DFT results

AlGa₄LuP₆ [P3m1] by HISS -> theoretical smallest direct gap 2.771 eV, hole mass (harmonic mean over directions) 0.347 m_e
film of α-Al(100) on cubic RbI(110), lattice match 3 by r2SCAN+rVV10 -> shortest distance across 3.19 Å, interface dipole 0.814 eV